Calculated properties

Within r2SCAN+rVV10, Cs2RbNa2H5 (I4/mmm) is found to have a volume of the conventional unit cell (20 atoms) of 459.6 Å³.

Cd3ZnS2Te2 (Pm) was studied in DFT-PBE, where its unit-cell volume equals 234.4 Å³ and its number of formula units Z equals 1.

Within r2SCAN+rVV10, Tl3AgU2Te6 (C2/m) is found to have a unit cell volume of 807.4 Å³ and a number of formula units Z of 2.

BaSr3Pd (Pm-3m) was studied in PET-OMAD-S (machine-learned potential), where its cell volume V (Z = 1) equals 218.7 Å³ and its volume per atom equals 43.73 Å³.

Within DFT-r2SCAN, NbPd3Zn2 (P4/mmm) is found to have a cell volume of 87.84 Å³ and a number of formula units Z of 1.

Within r2SCAN+rVV10, LaZn3P3 (P63/mmc) is found to have a cell volume (Z = 2) of 283.2 Å³ and a volume per atom of 20.23 Å³.

Y3BiO (Pm-3m) was studied in HSE12s, where its unit cell volume equals 109.7 Å³, its number of formula units Z equals 1 and its volume per atom equals 21.95 Å³.

Bi2O2Te (I4/mmm) was studied in DFT-r2SCAN, where its cell volume (Z = 2) equals 203.5 Å³.

Within DFT-PBEsol, LiPtGa2 (Fm-3m) is found to have a cell volume V of 225.6 Å³ and a number of formula units Z of 4.

Within DFT-r2SCAN, La5Ge6 (Cmmm) is found to have a unit cell volume (Z = 2) of 575.7 Å³.

hexagonal close-packed La was studied in DFT-PBEsol, where its cell volume (2 atoms) equals 69.06 Å³.

Within DFT-r2SCAN, Ti2NbSn (Cmcm) is found to have a cell volume of 288.0 Å³ and a number of formula units Z of 4.

Within WC, ZnSiO3 (C2/m) is found to have a cell volume V of 190.1 Å³ and a number of formula units Z of 4.

Nb3Te4 (P63/m) was studied in vdW-DF-cx, where its conventional cell volume (Z = 2) equals 355.4 Å³.

Rh2Sn6Ge (Pmmn) was studied in DFT-PBEsol, where its volume of the conventional unit cell (Z = 8) equals 1650 Å³ and its volume per atom equals 22.92 Å³.

SiGe3 (P-4m2) was studied in DFT-PBE, where its cell volume equals 92.29 Å³, its number of formula units Z equals 1 and its volume per atom equals 23.07 Å³.

Within SevenNet-l3i5 (machine-learned potential), TiInF6 (R-3m) is found to have a cell volume V (hexagonal axes) of 316.7 Å³ and a number of atoms in the cell of 24.

InGaAl2N4 (P3m1) was studied in SCAN+rVV10, where its conventional cell volume equals 94.44 Å³ and its number of atoms in the cell equals 8.

Within MACE-MPA-0 (machine-learned potential), 4H-Ag (P63/mmc) is found to have a unit cell volume of 72.10 Å³, a number of atoms in the cell of 4 and a volume per atom of 18.02 Å³.

Be2HgZn3S6 (P3m1) was studied in DFT-PBEsol, where its unit cell volume equals 221.7 Å³ and its number of formula units Z equals 1.

NbRu5Al4 (P4/mmm) was studied in DFT-r2SCAN, where its unit cell volume equals 138.5 Å³, its number of atoms in the cell equals 10 and its volume per atom equals 13.85 Å³.

Within DFT-r2SCAN, CsKS (R-3m) is found to have a unit cell volume (hexagonal axes) of 713.3 Å³, a number of atoms in the cell of 18 and a volume per atom of 39.63 Å³.

CaOs6Si4 (P-6m2) was studied in DFT-r2SCAN, where its cell volume V (11 atoms) equals 157.6 Å³.

Al2BN3 (P3m1) was studied in CHGNet 0.3.0 (machine-learned potential), where its cell volume V equals 108.3 Å³ and its number of atoms in the cell equals 12.